Zn$_2$STe (No. 156), P3m1 ordering, 12% unlike pairs; PET-MAD-S 1.6 (machine-learned potential); relative energy taking the P3m1 atomic ordering with 25% unlike-species pairs as zero -3.104 meV atom⁻¹